DFT results

With r2SCAN, we obtain for Sn6Mg5Y4 [Cmc2_1, No. 36] a formation energy of -0.57 eV per atom.

With r2SCAN, we obtain for CaGe2O5 [Pbam, No. 55] a strongest Raman line of 648 cm-1, a strongest Raman line percent of area of 30, a strongest Raman line efficiency of 66 ×10⁻⁹ per cm per sr, a total Raman efficiency of 220 ×10⁻⁹ per cm per sr and a mean electronic permittivity of 3.64.

With r2SCAN with spin–orbit coupling, we obtain for free carriers (electrons) in potassium hexahydroxyplumbate (K2Pb(OH)6) [R-3, No. 148] a Seebeck coefficient at 300 K (doping 1e+18 per cm³) of -404 μV/K, a Seebeck coefficient at 300 K (doping 1e+19 per cm³) of -214 μV/K and a Seebeck coefficient at 300 K (doping 1e+20 per cm³) of -69 μV/K.

Calculations on D019 WCo3 [P63/mmc] (-2% uniaxial strain along [0001]) with EAM (force field) yield a lowest optical phonon at the zone centre (negative if imaginary) of -93.87 cm⁻¹.

Calculations on Ta5Hf [Cmmm, No. 65] with r2SCAN yield a states at the Fermi level per eV per atom of its element (Hf 5d) of 1.26 and a states at the Fermi level per eV per atom of its element (Ta 5d) of 1.23.

Calculations on InPd14Sb [P4/mmm, No. 123] with r2SCAN yield a permittivity at 633 nm (ε1) of -11 and a permittivity at 633 nm (ε2) of 19.

With r2SCAN, we obtain for Al4Au3ZrLa2 [P-4m2, No. 115] a bulk modulus of 95 GPa.

Calculations on Ga2Zn2Ca [Fmmm, No. 69] with LDA yield a density of states within about 0.4 eV of the Fermi level of 0.335 states/eV per atom.